We ran r2SCAN+D4 on PO2Cl3 (space group Pc) and found that its theoretical density is 1.95 g/cm^3 and its energy above the lowest-energy combination of other phases is 187 meV atom⁻¹. We ran r²SCAN on LiMg2Zn3 (space group No. 194) and found that its theoretical density is 4.29 g/cm^3, its energy above the lowest-energy combination of other phases is 13 meV atom⁻¹, its crystal binding energy relative to isolated atoms is 1.73 eV atom⁻¹ and its density of states at the Fermi level is 0.31 per eV per atom. Measurements on LiMg2Zn3 (MgNi2-type superstructure, P63/mmc) find a density of 4.03 g/cm³. When LaCrSe3 (space group Pnma) is calculated with r²SCAN, the theoretical density is 6.23 g/cm^3, the energy above the lowest-energy combination of other phases is -13 meV atom⁻¹ and the crystal binding energy relative to isolated atoms is 4.60 eV atom⁻¹. We ran r2SCAN+rVV10 on Po2Pt (space group No. 164) and found that its theoretical density is 12.28 g/cm^3, its crystal binding energy relative to isolated atoms is 3.96 eV atom⁻¹ and its density of states at the Fermi level is 0.429 per eV per atom.